1. CrPd₂Pt₉ [No. 123]: r²SCAN + spin-orbit coupling MAE per unit volume -1.71 MJ/m³, E_MCA -1.9 meV per magnetic atom
2. BaPdGe3 [I4mm]: DFT (r2SCAN) phonon cutoff frequency 207 cm^-1, phonon band centre 126 cm^-1, ΘD from the first moment of the phonon DOS 241 K, width of the largest phonon bandgap 0 cm^-1, energy of zero-point lattice vibrations 23.4 meV/atom, constant-volume specific heat (Cv, 298 K) 0.261 J/(g K)